DFT results

Within r²SCAN+rVV10, Al1 Na1 O2 (I-42d) is found to have a cell volume (Z = 4) of 191.8 Å³ and a volume per atom of 11.99 Å³. Within PBE+D3(BJ), S3 Ti1 (P21/m) is found to have a unit cell volume (Z = 2) of 142.2 Å³ and a volume per atom of 17.77 Å³. Na2 O4 P1 Tl1 (I-42m) was studied in PBEsol, where its unit cell volume (16 atoms) equals 230.0 Å³. Ag7 Br48 Cs16 Nd8 Sn1 (Fm-3m) was studied in PBEsol, where its unit cell volume equals 11620 Å³, its number of atoms in the cell equals 320 and its volume per atom equals 36.32 Å³. Cd1 In3 Sb4 (P-43m) was studied in r2SCAN, where its unit cell volume equals 278.8 Å³ and its number of atoms in the cell equals 8. B2 Cu1 Rh5 Sc2 (P4/mmm) was studied in r2SCAN, where its unit cell volume (Z = 1) equals 135.0 Å³. ordered In0.5Ga0.5N (P3m1) was studied in PBE, where its unit cell volume equals 55.36 Å³, its number of atoms in the cell equals 4 and its volume per atom equals 13.84 Å³. Within PBEsol, Cs1 Ga1 H2 (P21/m) is found to have a volume of the conventional unit cell (8 atoms) of 172.7 Å³.